Compound; Symmetry; Theory; Result
B4 O7 Pb1; Pmn21; r2SCAN+rVV10; "cell volume 203.5 Å³; number of atoms in the cell 24; volume per atom 8.480 Å³"
CrB-type ScSi; -; DFT-r2SCAN; unit cell volume (Z = 4) 144.6 Å³
C1 N1 Na1 O1; Cmcm; rVV10; "cell volume (16 atoms) 224.6 Å³; volume per atom 14.04 Å³"
iridium platinum nickel silicide IrPt2NiSi4; Pm; DFT (LDA); "volume of the unit cell 109.7 Å³; number of atoms in the cell 8"
Cu3 S2 Ta1 Te2; Cmm2; DFT-PBEsol; "unit cell volume 360.8 Å³; number of formula units Z 2"
MgCdZnO3; Cm; MACE-MPA-0 (machine-learned potential); "unit cell volume 330.0 Å³; number of atoms in the cell 24"
CaSnS2; P4/mmm; DFT-r2SCAN; volume of the unit cell (4 atoms) 95.65 Å³
Ge1 Se4 Sn1; C2/m; PET-OMAD-S+D3(BJ) (machine-learned potential); "volume of the conventional unit cell 262.6 Å³; number of formula units Z 2"
lithium aluminum telluride LiAlTe2; I4/mcm; DFT-PBEsol; "unit cell volume 412.6 Å³; number of formula units Z 4; volume per atom 25.79 Å³"
potassium manganese oxide KMn5O10; P21/c; r2SCAN+U; cell volume (Z = 4) 945.3 Å³
K1 S4 Si1 Y1; P21; HSEsol; volume of the conventional unit cell (14 atoms) 338.2 Å³
yttrium iridium rhodium oxide Y6IrRhO14; C2; SevenNet-l3i5 (machine-learned potential); "cell volume V 588.2 Å³; number of formula units Z 2; volume per atom 13.37 Å³"
Al2 As1 P1; P3m1; optB86b-vdW; "cell volume 263.1 Å³; number of formula units Z 3"
Br2 Li5 N1; Immm; DFT-HSE06; "volume of the conventional unit cell 274.0 Å³; number of atoms in the cell 16; volume per atom 17.13 Å³"
NdPd2Au; P4/mmm; DFT-r2SCAN; unit cell volume (Z = 1) 75.52 Å³
Al4 As3 Ga4 P5; Cm; DFT-PBE; "cell volume 699.4 Å³; number of formula units Z 2"